With r2SCAN, we obtain for AlGe$_2$Sc$_2$ (space group #12) a plasma frequency of 2.92 eV, a rms Fermi velocity of 4.34 ×10⁵ m/s, a resistivity times mean free path of 26.3 ×10⁻¹⁶ Ω m², a lowest plasma frequency of 2.50 eV, a highest plasma frequency of 3.49 eV and a resistivity times mean free path along best axis of 18.3 ×10⁻¹⁶ Ω m².

With r2SCAN, we obtain for Cr$_5$Rh$_6$V (space group #71) a plasma frequency of 3.40 eV, a rms Fermi velocity of 2.54 ×10⁵ m/s, a resistivity times mean free path of 12.0 ×10⁻¹⁶ Ω m², a lowest plasma frequency of 2.95 eV, a highest plasma frequency of 3.79 eV and a resistivity times mean free path along best axis of 9.42 ×10⁻¹⁶ Ω m².